Calculated properties

When w-BN (P63mc) is calculated with SevenNet-l3i5 (machine-learned potential), the conventional cell volume (4 atoms) is 23.86 Å³.
We ran r²SCAN+rVV10 on SnGe$_{5}$As$_{2}$ (R3m, no. 160) and found that its conventional cell volume (hexagonal axes) is 570.0 Å³ and its number of formula units Z is 3.
When α-LiFeO2-type lithium indium oxide is calculated with PBEsol+D3(BJ), the conventional cell volume is 172.5 Å³, the number of formula units Z is 4 and the volume per atom is 10.78 Å³.
When YZrPtPd (F-43m, no. 216) is calculated with MACE-MPA-0 (machine-learned potential), the conventional cell volume is 322.4 Å³ and the number of formula units Z is 4.
We ran DFT-r2SCAN on Zn$_{3}$BN$_{3}$ (P6$_{3}$/m, no. 176) and found that its conventional cell volume is 836.5 Å³ and its number of atoms in the cell is 70.
When MnFeAl4 (P4/mmm) is calculated with DFT-PBEsol, the conventional cell volume is 76.37 Å³, the number of atoms in the cell is 6 and the volume per atom is 12.73 Å³.
When ZrNbWN5 (P21/c) is calculated with DFT-r2SCAN, the conventional cell volume is 423.4 Å³, the number of formula units Z is 4 and the volume per atom is 13.23 Å³.
When BaMg$_{2}$AgSi (I4mm, no. 107) is calculated with DFT-r2SCAN, the conventional cell volume (Z = 2) is 252.1 Å³.
We ran DFT (LDA) on layered perovskite distrontium ruthenate and found that its conventional cell volume (14 atoms) is 181.7 Å³.
When WZ indium(III) arsenide is calculated with SevenNet-0 (machine-learned potential), the conventional cell volume is 118.5 Å³ and the number of formula units Z is 2.
We ran DFT-r2SCAN on LuYBi$_{2}$O$_{6}$ (R3, no. 146) and found that its conventional cell volume (hexagonal axes) is 467.1 Å³, its number of atoms in the cell is 30 and its volume per atom is 15.57 Å³.
We ran DFT-r2SCAN on Sc$_{4}$ZrO (R-3m, no. 166) and found that its conventional cell volume (hexagonal axes, 18 atoms) is 356.4 Å³.
When LuRuGe (P-62m) is calculated with DFT-r2SCAN, the conventional cell volume is 156.6 Å³, the number of formula units Z is 3 and the volume per atom is 17.40 Å³.
We ran DFT-r2SCAN on Al$_{6}$GaSb$_{3}$As$_{4}$ (R3m, no. 160) and found that its conventional cell volume (hexagonal axes) is 1075 Å³, its number of atoms in the cell is 42 and its volume per atom is 25.60 Å³.
We ran DFT-PBEsol on GaAlN$_{2}$ (R3m, no. 160) and found that its conventional cell volume (hexagonal axes) is 262.6 Å³ and its number of formula units Z is 6.
When LuMgRuBi (F-43m, no. 216) is calculated with DFT-r2SCAN, the conventional cell volume (Z = 4) is 314.9 Å³.
We ran DFT-r2SCAN on CsRbCdZn$_{2}$O$_{4}$ (Cm, no. 8) and found that its conventional cell volume (18 atoms) is 302.3 Å³.
We ran r²SCAN+SOC on Zr$_{6}$GaP$_{2}$ (P-62m, no. 189) and found that its conventional cell volume (9 atoms) is 174.3 Å³ and its volume per atom is 19.36 Å³.
When LiY2I3 (I4/mmm) is calculated with r²SCAN+rVV10, the conventional cell volume (Z = 2) is 374.4 Å³.
We ran DFT-r2SCAN on disodium tellurite (Na$_{2}$TeO$_{3}$) (P321, no. 150) and found that its conventional cell volume (Z = 2) is 184.7 Å³.
When NaAlS2 (I-42d) is calculated with MS0, the conventional cell volume is 359.8 Å³ and the number of formula units Z is 4.
We ran r²SCAN+rVV10 on GeH2 (P43212) and found that its conventional cell volume (Z = 4) is 149.1 Å³.
We ran SevenNet-l3i5 (machine-learned potential) on NiAu6In2 (C2/m) and found that its conventional cell volume is 327.6 Å³ and its number of formula units Z is 2.
We ran SevenNet-l3i5 (machine-learned potential) on MgZrIrNi (F-43m, no. 216) and found that its conventional cell volume (Z = 4) is 259.2 Å³.